{"formula": "CoRuNi2Si4", "sg": "P4mm", "xc": "PET-OMat-S (machine-learned potential)", "wavenumber of the lowest-lying optical phonon at the Brillouin zone centre (negative if imaginary) [cm⁻¹]": 109.4}
{"formula": "Bi₂CaMn₂", "sg": "#164", "xc": "r2SCAN+rVV10", "splitting between the top valence band and the next same-spin band [eV]": 0.00}
{"formula": "NaCdAs", "sg": "Pnma", "case": "electrons", "xc": "HSE06 + spin-orbit coupling", "(PF/τ)_max (300 K) [×10¹⁰ W/(m K² s)]": 0.54, "(PF/τ)_max (600 K) [×10¹⁰ W/(m K² s)]": 1.7, "(PF/τ)_max (900 K) [×10¹⁰ W/(m K² s)]": 4.1}
{"formula": "CoHf₂RhSb₂", "sg": "#6", "xc": "r2SCAN", "Bader volume averaged over Hf sites [Å³]": 14.6, "Bader volume averaged over Co sites [Å³]": 16.0, "Bader volume averaged over Rh sites [Å³]": 21.2, "Bader volume averaged over Sb sites [Å³]": 25.0}
{"formula": "pyroxene-type BiGaO₃", "xc": "AMSET without the carriers' screening of phonons (r2SCAN's bands fitted to HSE06's, with spin-orbit coupling)", "μp at 600 K from AMSET [cm² V⁻¹ s⁻¹]": 1, "(S²σ)_max for hole doping (AMSET, T = 600 K) [μW/(cm K²)]": 3.0, "AMSET thermopower at 600 K for 10¹⁹ cm⁻³ hole doping [μV K⁻¹]": 503, "dimensionless figure of merit at 600 K, optimized over hole concentration, for an assumed phonon thermal conductivity": 0.16, "hole drift mobility along the second-best axis at T = 600 K from AMSET [cm² V⁻¹ s⁻¹]": 1, "polar optical phonon scattering rate of holes in the pure crystal at 600 K [per ps]": 748.0}
{"formula": "ZrFeSi", "sg": "P4/nmm", "xc": "r2SCAN", "width of the photon-energy range with hyperbolic dispersion [eV]": 0.00, "average interband dielectric loss factor ε″ over the 800–2500 nm band": 32}
{"formula": "GaIrLiV", "sg": "#216", "xc": "r2SCAN", "Bader volume averaged over Li sites [Å³]": 2.9, "Bader volume averaged over V sites [Å³]": 10.9, "Bader volume averaged over Ir sites [Å³]": 24.5, "Bader volume averaged over Ga sites [Å³]": 14.2}
{"formula": "Tc3Ni on amorphous Al2O3", "xc": "r2SCAN with HSE06 band edges", "remark": "a learned potential made the glass; doubtful", "hole injection barrier [eV]": 4.05}